Simulation summary

HSE06 gives Sm2Te4O11 (space group C2/c) (remark: 4f levels left out) a calculated band gap of 4.64 eV.
r2SCAN predicts that pyrochlore Pm2Hf2O7 (remark: 4f levels left out) has an energy above hull of 0.0 meV/atom, a density of 8.41 g/cm³ and a formation energy with spin-orbit coupling of -3.800 eV/atom.
r2SCAN predicts that monoclinic Fe3Pd2Pt2 (space group C2/m, no. 12) has a states at the Fermi level per eV per atom of its element (Fe 3d) of 0.71, a states at the Fermi level per eV per atom of its element (Pd 4d) of 0.32 and a states at the Fermi level per eV per atom of its element (Pt 5d) of 0.30.
r2SCAN+rVV10 with HSE06 band edges predicts that interstitial H in W2MoSe2S4 (space group P-6m2) (in the growth that favours it most) has a formation energy with Fermi level in mid gap of 1.46 eV.
r2SCAN gives hexagonal TaRh3 (space group P63/mmc, no. 194) a density of 14.09 g/cm³, a mean distance to the nearest neighbour of 2.710 Å, a lattice constant a of 5.497 Å, a lattice constant c of 4.410 Å and a mean distance from the Ta site to its 12 nearest neighbours of 2.739 Å.
r2SCAN gives Cu5GeP (space group P4/mmm) a spin polarisation of the current, negative for the minority spin of 0.00 %, a lowest plasma frequency of any direction of 5.56 eV, a highest plasma frequency of any direction of 6.26 eV, a resistivity times mean free path of 11.6 10⁻¹⁶ Ω m², a resistivity times mean free path, along the best axis of 11.0 10⁻¹⁶ Ω m² and a resistivity times mean free path, along the worst axis of 13.1 10⁻¹⁶ Ω m².
r2SCAN+rVV10 with HSE06 band edges gives a tetragonal zinc germanium phosphide (110)/tetragonal zinc germanium arsenide (110) heterostructure (remark: not checked against measurements) a valence offset (film less substrate) of -0.51 eV and a conduction offset (film less substrate) of 0.33 eV.
r2SCAN predicts that monoclinic Cu2AgZn2Ga2 (space group C2/m, no. 12) has a resistivity times mean free path along worst axis of 16.0 ×10⁻¹⁶ Ω m².
r2SCAN gives rhombohedral Ta2Cr3Ge (space group R-3m, no. 166) a plasma frequency of 3.00 eV, a rms Fermi velocity of 4.17 ×10⁵ m/s, a resistivity times mean free path of 23.8 ×10⁻¹⁶ Ω m², a lowest plasma frequency of 2.92 eV, a highest plasma frequency of 3.16 eV and a resistivity times mean free path along best axis of 21.4 ×10⁻¹⁶ Ω m².
r2SCAN gives tetragonal Ag3Mg2F7 (space group I4/mmm, no. 139) a bulk over shear modulus of 4.81, a longitudinal sound speed of 4.43 km/s, a transverse sound speed of 1.79 km/s, a mean sound speed of 2.02 km/s, a Debye temperature of 258 K and a minimum lattice thermal conductivity of 0.82 W/(m K).
r2SCAN gives triclinic Mg8Cd15SnS24 (space group P1, no. 1) (gap: own, wavelength: 589, thickness: 500) a calculated height of the onset of absorption above the band gap of 0.45 eV, a calculated Kane energy of the transition across the least direct gap of 0.00 eV, a refractive index at 589 nm of 2.36 and a birefringence at 589 nm of 0.023.
HSE06 with spin–orbit coupling gives electrons in La2Ag2O2SeS (space group P4mm) a highest power factor over relaxation time (300 K) of 2.2 ×10¹⁰ W/(m K² s), a highest power factor over relaxation time (600 K) of 5.9 ×10¹⁰ W/(m K² s) and a highest power factor over relaxation time (900 K) of 9.6 ×10¹⁰ W/(m K² s).
r2SCAN+rVV10 predicts that monoclinic Rb3AlCl6 (space group P21/c, no. 14) has a hole mass (along b) of 12 m_e, a hole mass (at 3° from a) of 21 m_e and a hole mass (at 3° from the normal to the ab plane) of 37 m_e.
r2SCAN+rVV10 gives orthorhombic Ba2GaAsP (space group Pmmn, no. 59) a states at the Fermi level of 0.36 per eV per atom.
r2SCAN+rVV10 predicts that rhombohedral La2PtTe (space group R-3m, no. 166) has a mean Bader charge (La) of 1.57 e, a mean Bader charge (Pt) of -1.85 e and a mean Bader charge (Te) of -1.29 e.
rVV10+SOC gives hexagonal HfMoSe2Te2 (space group P-6m2, no. 187) a density of states within about 0.2 eV of the Fermi level of 0.430 states/eV per atom.
PBEsol predicts that an arsenic substitutional on bismuth (9-fold site) in orthorhombic Ca5Bi3O (space group Fmmm, no. 69) (1 of 12 replaced) has a substitution energy of -0.51 eV.
r2SCAN predicts that trigonal BaTaTeO6 (space group P-31c, no. 163) has a shear modulus of 27.2 GPa, a Young's modulus of 73.8 GPa, a Poisson ratio of 0.36, a density of 6.18 g/cm³, a hydrostatic bulk modulus of 73.9 GPa and a universal anisotropy index of 2.3.
r2SCAN gives tetragonal Mg5AuGa4 (space group P4/mmm, no. 123) (remark: metallic, and in good metals electrons carry most of the heat) a bulk over shear modulus of 4.48, a longitudinal sound speed of 3.78 km/s, a transverse sound speed of 1.57 km/s, a mean sound speed of 1.77 km/s, a Debye temperature of 200 K and a minimum lattice thermal conductivity of 0.55 W/(m K).
r2SCAN gives monoclinic Ti4Cr2C3P3 (space group C2/c, no. 15) a volume of 12.0 Å³/atom.
r2SCAN+rVV10 gives tetragonal Sr2Pd4Bi3Sb (space group P-4m2, no. 115) a states at the Fermi level per eV per atom of its element (Sr 4d) of 0.37, a states at the Fermi level per eV per atom of its element (Pd 4d) of 0.28, a states at the Fermi level per eV per atom of its element (Bi 6s) of 0.032, a states at the Fermi level per eV per atom of its element (Bi 6p) of 0.56, a states at the Fermi level per eV per atom of its element (Sb 5s) of 0.095 and a states at the Fermi level per eV per atom of its element (Sb 5p) of 0.29.
PBEsol predicts that CsLaO2 (space group R-3m) has a calculated band gap of 2.49 eV.
HSE06 predicts that tetragonal K2CrH5 (space group P4/mmm, no. 123) has a calculated least direct gap of 4.15 eV.
r2SCAN+U shifted to the HSE06 gap gives monoclinic KFePaO5 (space group C2/c, no. 15) a refractive index at 589 nm (along b) of 2.46, a refractive index at 589 nm (at 7° from c) of 2.06 and a refractive index at 589 nm (nearly perpendicular to the bc plane) of 2.85.
rev-vdW-DF2 predicts that Sn2Pb2SSe2Te (space group Pmm2) (remark: doubtful: the cell and its end members may not have kept one structure) has an energy of mixing from Pb4SSe2Te and Sn4SSe2Te in the Pmm2 structure of 5.150 meV/atom.
r2SCAN+U+rVV10 gives triclinic C6H24Ba2N2NiO24 (space group P-1, no. 2) a layer net moment of 2 μB per formula unit, a layer thickness between outermost nuclei of 9.70 Å, a layer spacing in the crystal of 8.28 Å and a shortest contact between layers of 1.82 Å.
r2SCAN predicts that a neutral Mg vacancy in Mg3Cr2Al18 (space group Fd-3m) (site 8a at 0.12 0.12 0.12, Mg-rich) has a unrelaxed formation energy of 0.36 eV and a change of net moment of -0.8 μB.
r2SCAN+rVV10 predicts that monoclinic Na2Pb3ZrTe6 (space group C2/m, no. 12) has an energy above hull of 25 meV/atom, a cohesive energy of 3.50 eV/atom, a density of 6.62 g/cm³ and a formation energy with spin-orbit coupling of -0.734 eV/atom.
a dielectric-dependent hybrid with spin–orbit coupling gives the Sr0.5Pb0.5Sn0.25Ge0.75O3/CaHf0.5Sn0.5O3 interface grown on KTaO3(001) (remark: this method failed a lab check: barrier for electrons) an electron barrier from the first layer into the second of 3.774 eV.
HSE06 gives BiAsSe (space group Pnma) a density of states within about 0.4 eV of the Fermi level of 0.043 states/eV per atom.
r2SCAN predicts that trigonal CsHgInI6 (space group P312, no. 149) (remark: doubtful) has a mean electron effective mass of 0.54 m_e.
r2SCAN gives orthorhombic AgAu5Ga2 (space group Immm, no. 71) a colour CIELAB (L*) of 87, a colour CIELAB (a*) of 1, a colour CIELAB (b*) of 8 and a colour CIELAB (C*) of 8.